DFT results

compound	space group	method	Vzz(Zr) [×10²¹ V/m²]	electric field gradient asymmetry η at the zirconium nucleus	absolute value of eQV_zz/h at the zirconium nucleus [MHz]	highest nuclear quadrupole resonance frequency of zirconium [MHz]
Tl5Zr2F13	C2/m, no. 12	r²SCAN	-4.47	0.96	19.0	5.06